Computed values

crystal; space group; case; theory; calculated Eg [eV]
tetragonal ordered Ga₀.₆In₀.₄Bi; I-4m2; +2.4% biaxial strain in the (100) plane; DFT-LDA; 0.00